amorphous Si90N10 at 2.528 g/cm³ / r2SCAN+rVV10 (remark: a learned potential made the glass) / Cahill-Pohl minimum thermal conductivity at 300 K: 1.1 W/(m K) / Cahill-Pohl minimum thermal conductivity at high temperature: 1.4 W/(m K) / longitudinal speed of sound: 7.97 km/s / transverse speed of sound: 4.43 km/s